Simulation summary

| crystal | symmetry | case | functional | remark | result | expt. |
|---|---|---|---|---|---|---|
| ordered BaBr$_{1.5}$Cl$_{0.5}$ | No. 224 | - | r²SCAN+rVV10 | - | V/N 36.3 A^3/atom | - |
| In$_{2}$Se$_{2}$S | No. 12 | - | r²SCAN+rVV10 and r²SCAN | - | α$_{e}$ 0.547; conduction-band polaron binding energy 15 meV; electron polaron mass 0.17 m_0; Fröhlich electron-phonon coupling parameter for holes 1.41; hole-polaron binding energy E$_{b}$ 40 meV; hole-polaron mass m$_{pol}$ 1.1 m_0 | - |
| V$_{12}$Co | No. 166 | - | r2SCAN | - | V 3d partial density of states at the Fermi level per eV per V atom 0.74; Co 3d partial density of states at the Fermi level per eV per Co atom 0.70 | - |
| CaCN$_{2}$ | No. 166 | Na replacing Ca | r²SCAN with HSE06 band edges | further charges may be stable | ZPL position for electron capture by a center of charge 0 3.96 eV; Franck-Condon shift d$_{FC}$ for capture of an electron by a center of charge 0 0.75 eV; avg. phonon energy (e⁻ capture at q = 0) 61 meV; lower bound on the Huang–Rhys factor S for electron capture in charge state 0 12.2; classical barrier for electron capture by multiphonon emission at a center of charge 0 3.47 eV; E$_{em}$ (radiative e⁻ capture, initial charge 0) 3.22 eV | - |
| V$_{10}$CuAu | No. 12 | - | mBEEF | - | density of states within about 0.4 eV of the Fermi energy 1.044 states/eV per atom | - |
| Mg2Pd4AuBi | R-3m | (11-20) surface, 6.8 Å film | HSE06 | - | electron work function 4.50 eV | - |
| Sc$_{2}$Zn$_{2}$Al | No. 71 | - | r2SCAN | - | ε$_{1}$ at 633 nm -6.6; Im(ε) at 633 nm 12 | - |
| CaBi$_{2}$S$_{2}$F$_{4}$ | No. 139 | - | r2SCAN | - | m$_{n}$* parallel to the (001) plane 0.62 m_0; electron effective mass along c 0.52 m_0 | - |
| LaAsP$_{4}$ | No. 11 | at 300 K | r2SCAN | - | κ-weighted median phonon group velocity for transport along the least conductive direction 1.5 km s⁻¹; median relaxation time of heat-carrying phonons along the lowest-κ direction 18 ps | - |
| AgZn$_{2}$InS$_{4}$ | No. 121 | - | r2SCAN | signs depend on the cell's orientation | d14 coefficient for second-harmonic generation -13.0 pm/V | - |
| CaTlSbBr2Cl4 | C2 | - | HSE06 | - | calculated smallest valence-to-conduction band gap at the same k-point 3.912 eV | - |
| ordered La$_{4}$Sb$_{1.5}$P$_{1.5}$ | No. 5 | - | r²SCAN+rVV10 | - | magnetization 0.017 T; spin polarization P at the Fermi energy -5 % | - |
| amorphous Ge29Te71 | - | - | r²SCAN with HSE06's shift | a learned potential made the glass; this method failed a lab check: Tauc gap, between like materials | calculated Tauc bandgap E$_{g}$ 0.508 eV | - |
| Ca$_{2}$Zn$_{3}$In$_{5}$ | No. 72 | - | r2SCAN | - | plasma frequency 4.78 eV; root mean square (RMS) electron velocity on the Fermi surface 8.60 ×10⁵ m/s; ρλ 19.9 ×10⁻¹⁶ Ω m²; ω$_{p}$,min 3.44 eV; Drude plasma energy (maximum over directions) 5.44 eV; resistivity–mean free path product along the best axis 16.0 ×10⁻¹⁶ Ω m² | - |
| melt-quenched amorphous Sb$_{0.45}$Se$_{0.55}$ | - | - | r2SCAN | a learned potential made the glass | ε(0) 25.497 | - |
| SrRhF6 | P-1 | - | r2SCAN | - | pressure coefficient of the highest-frequency mode 3.7 cm-1/GPa; mode gamma of the highest-energy phonon 0.32; lowest mode gamma of vibrations at 50 cm-1 or higher 0.26; K 51 GPa | - |
| Sr$_{2}$CuGaO$_{3}$S | No. 129 | - | r2SCAN | - | K$_{0}$ 104 GPa | - |
| Ni5Sn7 | I4mm | - | r2SCAN | - | volume-normalised absorption cross-section of a small spherical particle in water over 400–700 nm 13 μm²/μm³; volume-normalised absorption cross-section of a small spherical particle in water over 700–1350 nm 5.0 μm²/μm³ | - |
| Sr$_{2}$LaPd$_{2}$ | No. 127 | - | r2SCAN | - | average Bader charge of Sr 1.21 e; average Bader charge of La 0.67 e; average Bader charge of Pd -1.55 e | - |
| InCr$_{4}$S$_{8}$ | No. 216 | - | r2SCAN | - | mean energy of the filled sulfur 3p states measured from the Fermi level -2.92 eV | - |
| monoclinic V$_{2}$Se$_{9}$ (110)/cubic AlAs (110) stack | - | - | r²SCAN+rVV10 with HSE06 band edges | - | valence band discontinuity ΔE$_{v}$ (positive if higher in V$_{2}$Se$_{9}$) -0.165 eV; conduction band discontinuity ΔE$_{c}$ (positive if higher in V$_{2}$Se$_{9}$) -0.611 eV | - |
| Li$_{2}$CaPuF$_{8}$ | No. 82 | - | r²SCAN+U | - | net spin moment 0.33 μB per atom | - |
| Ni(NO3)2 | P-1 | - | r²SCAN+U+rVV10 | - | E$_{form}$ -0.56 eV atom⁻¹ | Ni(NO3)2 (phase not stated): formation enthalpy -99.2 kcal/mol (298 K) |
| NbI3 | C2/m | - | HSE06 | - | calculated E$_{gap}$ 1.10 eV | - |
| ZrTa$_{5}$Nb$_{6}$ | No. 71 | - | r2SCAN | - | reflectance at 450 nm 48 %; reflectance at 550 nm 43 %; reflectance at 633 nm 56 %; reflectance at 650 nm 60 % | - |
| monolayer ZrSe3 on Sb(0001) | - | - | r²SCAN+rVV10 with HSE06 band edges | this method failed a lab check: a barrier's change between two contacts, against spectra | Schottky barrier Φ$_{n}$ 0.528 eV; Schottky barrier Φ$_{p}$ 0.696 eV | - |
| AgGaSiSe4 | I-4 | Eu on Ag's site, in the growth that favours it most | r²SCAN+rVV10 with HSE06 band edges | - | formation energy in the +1 charge state with the Fermi level at the valence band maximum 0.46 eV; formation energy in the 0 charge state with the Fermi level at the valence band maximum 2.60 eV; formation energy in the -1 charge state with the Fermi level at the valence band maximum 4.40 eV; formation energy in the -2 charge state with the Fermi level at the valence band maximum 7.29 eV; formation energy in the -3 charge state with the Fermi level at the valence band maximum 9.95 eV; formation energy in the -4 charge state with the Fermi level at the valence band maximum 13.32 eV | - |
| K$_{3}$Y$_{3}$SnS$_{8}$ | No. 166 | - | r²SCAN+rVV10 | - | hole effective mass m$_{h}$* in the (001) plane 0.71 m_0; hole effective mass along [001] 6.1 m_0 | - |
| ordered ScI$_{1.5}$Cl$_{0.5}$ | No. 12 | - | r²SCAN+rVV10 | - | shortest Sc–Cl bond length 2.57 Å; shortest Sc–I bond length 2.90 Å | - |
| In$_{3}$Al$_{2}$P$_{3}$Sb$_{2}$ | No. 44 | - | WC | - | hole effective mass (harmonic mean over directions) 0.126 m_0; median optical transition energy 3.599 eV | - |
| GaSbF$_{6}$ | No. 12 | - | r2SCAN | - | principal EFG component V$_{zz}$ at the Ga site 0.169 ×10²¹ V/m²; asymmetry parameter η of the Ga EFG tensor 0.38; magnitude of e²qQ/h at the Ga site 0.699 MHz; highest nuclear quadrupole resonance frequency of gallium 0.358 MHz; principal EFG component V$_{zz}$ at the Sb site 1.02 ×10²¹ V/m²; asymmetry parameter η of the Sb EFG tensor 0.08 | - |
| CaZn$_{4}$ | No. 63 | - | r2SCAN | - | average Bader charge of Ca 1.41 e; average Bader charge of Zn -0.35 e | - |